Calculated properties

At the DD-PBE0 level, Ag substituting for Sr in Sr3ScRhO6 (space group R-3c) (1 in 12) shows a total spin magnetic moment of the cell of 1 μ_B and a largest single-site spin moment (m_max) of 0.225 μ_B.
At the PBEsol+SOC level, cobalt replacing silicon (CoSi) (site 3 of 3) in HP2-SiS2 (1 in 12) shows a total spin magnetic moment of the cell of 2.967 μ_B, a largest single-site spin moment (m_max) of 1.833 μ_B and a magnitude of the largest atomic orbital magnetic moment of 0.061 μ_B.
At the SCAN level, a neutral silicon vacancy (VSi) (site 2 of 2) in GeSiO4 (space group #47) (48-atom cell) shows a total spin magnetic moment of the cell of 3.933 μ_B and a largest single-site spin moment (m_max) of 0.339 μ_B.
According to r2SCAN+rVV10, iron replacing tin (FeSn) in thoreaulite (Ta2SnO6) (1 in 4) has a total spin magnetic moment of the cell of 4 μ_B and a largest single-site spin moment (m_max) of 3.428 μ_B.
At the hybrid DFT (HSE06) level, sulfur replacing selenium (SSe) (site 1 of 2) in MnSe (space group #166) (1 in 12) (remark: not the ground state) shows a total spin magnetic moment of the cell of 59.74 μ_B and a largest single-site spin moment (m_max) of 4.553 μ_B.
At the hybrid DFT (HSE06) level, manganese replacing titanium (MnTi) (site 1 of 2) in ZrTi2N3 (space group #164) (25% Mn) shows a total spin magnetic moment of the cell of 1.166 μ_B and a largest single-site spin moment (m_max) of 1.179 μ_B.